DFT results

According to r2SCAN, Lu<sub>7</sub>YO<sub>12</sub> (space group I2<sub>1</sub>2<sub>1</sub>2<sub>1</sub>, #24) (remark: signs depend on the cell's orientation) has an electronic contribution to the electro-optic coefficient r52 of -0.04 pm/V, an electronic contribution to the electro-optic coefficient r41 of -0.04 pm/V and an electronic contribution to the electro-optic coefficient r63 of -0.04 pm/V.
According to AM05, CaAgCuSi<sub>2</sub>(100) surface (space group I-4m2, #119) (4.1 Å thick film) has a D(E) averaged from about 0.2 eV below to about 0.2 eV above E<sub>F</sub> of 0.622 states/eV per atom.
At the r2SCAN+rVV10 level, Li2TlInTe4 (space group I-4) shows a hull distance of 49 meV/atom, a cohesive energy E<sub>c</sub> of 2.91 eV per atom, a density of 5.28 g cm⁻³ and a formation energy with SOC of -0.628 eV per atom.
At the r2SCAN level, PbCuOsO<sub>5</sub> (space group C2/c, #15) shows a D(E<sub>F</sub>) with spin-orbit interaction of 0.16 per eV per atom.
At the HSE06 level, cadmium silicon arsenide (space group P-42c, #112) shows a calculated smallest direct band-gap energy E<sub>g</sub>,dir of 0.62 eV. Experiment gives CdSiAs2 (I-42d) a band gap of 1.6 eV.
At the B3LYP level, Ca<sub>5</sub>(BO<sub>3</sub>)<sub>3</sub>F (space group Cm, #8) (structure from r2SCAN relaxation) shows a calculated band-gap energy of 6.4 eV.
According to r2SCAN+rVV10, Tl<sub>2</sub>Hg<sub>3</sub>S<sub>4</sub> (space group C2/c, #15) (at a temperature of 300 K) has a cubic force at classical thermal amplitudes (% of harmonic) of 24, a percentage contribution of four-phonon processes to the scattering of heat-carrying phonons of 20 and a tunnelling contribution as a percentage of thermal conductivity of 29.
According to HSE06, Pd at a substitutional site in diamond cubic silicon (remark: another spin is within 0.1 eV) has a net magnetic moment of the defect with charge 0 of 0 Bohr magnetons and a net magnetic moment of the defect with charge -1 of 3 Bohr magnetons.
At the WC level, Pb2AlNbO6 (space group I4/m) (remark: doubtful) shows a direction-averaged hole mass m<sub>h</sub> (harmonic mean) of 0.412 mₑ.
At the LDA level, a (010) film of La2OS2 (about 8 Å thick (on the ordered crystal's own axes), with Te for the outermost S) shows a calculated band-gap energy of 0.5 eV.
According to HSE06, Al on Si's site next to Al on Si's site in HfSiO4 (space group I41/amd) has an E<sub>bind</sub> (Fermi level in the middle of the gap, positive if bound) of -0.25 eV, an E<sub>bind</sub> (Fermi level at the conduction band minimum, positive if bound) of -0.25 eV and an E<sub>bind</sub> (neutral defects, positive if bound) of 0.85 eV.
According to r2SCAN+rVV10, Ba<sub>3</sub>Te<sub>2</sub>S (space group P-3m1, #164) has a splitting of the top two valence bands of 0.00 eV.
At the r2SCAN+rVV10 level, Li2PbCdBr6 (space group R3) shows a cell volume per atom of 27 Å3/atom.
At the HSE06 level, MnSc<sub>2</sub>TiO<sub>6</sub> (space group P2<sub>1</sub>/c, #14) shows a max abs(m) in Mn atomic spheres of 4.08 Bohr magnetons.
According to HSE06 + SOC, Ba<sub>4</sub>P<sub>2</sub>O (space group Cmce, #64) has a σ/τ (undoped, 900 K) of 0.00044 ×10¹⁸ per Ω m s.
According to r2SCAN+rVV10 with HSE06 band edges, Al on the Tb site in Sr<sub>2</sub>TbAlSe<sub>5</sub> (space group Cmc2<sub>1</sub>, #36) (remark: 4f levels left out) has a (+/0) donor level above the valence band of 0.25 eV and a donor ionization energy (+/0) of 2.21 eV.
At the r2SCAN level, LaMg<sub>2</sub>TaN<sub>4</sub> (space group Pmn2<sub>1</sub>, #31) (at a temperature of 600 K) shows a cubic force at classical thermal amplitudes (% of harmonic) of 22, a percentage contribution of four-phonon processes to the scattering of heat-carrying phonons of 6 and a tunnelling contribution as a percentage of thermal conductivity of 7.
At the r2SCAN level, K<sub>2</sub>EuF<sub>6</sub> (space group Immm, #71) shows a root-mean-square displacement of K along one axis at 298 K of 0.120 Å, a root-mean-square displacement of Eu along one axis at 298 K of 0.088 Å and a root-mean-square displacement of F along one axis at 298 K of 0.124 Å.
At the r2SCAN+rVV10 shifted to the HSE06 gap level, In<sub>2</sub>ZrBr<sub>6</sub> (space group P4/mnc, #128) shows a n<sub>⊥c</sub> (λ = 589 nm) of 2.39 and a RI at 589 nm (along c) of 2.40.
At the r2SCAN level, lithium hexafluorostannate(001) surface (space group P4<sub>2</sub>/mnm, #136) (terminated by LiF<sub>2</sub> over SnF<sub>2</sub>) shows a half the trace of the surface stress tensor (tensile positive) of 0.0 N/m.
At the r2SCAN with the coupling to phonons level, Rb<sub>3</sub>Ag (space group C2/m, #12) (spin-orbit: if heavy) shows a Sommerfeld coefficient γ (r2SCAN, SOC-corrected where applicable) of 6.91 mJ/(mol K²).
At the r2SCAN level, CaZnAsN (space group P4/nmm) shows a calculated band-gap energy of 0.0 eV.
At the r2SCAN level, SrPdZn<sub>2</sub> (space group R-3m, #166) shows a Sr 4d PDOS at E<sub>F</sub> (states/eV/Sr atom) of 0.57, a Pd 4d PDOS at E<sub>F</sub> (states/eV/Pd atom) of 0.11 and a Zn 3d PDOS at E<sub>F</sub> (states/eV/Zn atom) of 0.008.
According to r2SCAN+rVV10, BiAuO<sub>2</sub> (space group P2<sub>1</sub>/m, #11) (at a temperature of 600 K) has a lattice thermal conductivity along the a axis within a single 100 nm grain of 2.3 W/m·K, a lattice thermal conductivity κ<sub>L</sub> of an individual 100 nm crystallite along the b axis of 2.3 W/m·K and a lattice thermal conductivity along the c axis within a single 100 nm grain of 1.5 W/m·K.